Computed values

compound & symmetry & method & effective hole mass parallel to b [m_e] & a-axis hole effective mass [m_e] & hole effective mass perpendicular to the ab plane [m_e] \\
\hline
Rb$_3$TbEr$_2$S$_6$ & C2/m, monoclinic & r²SCAN+rVV10 & 0.64 & 0.64 & 4.5 \\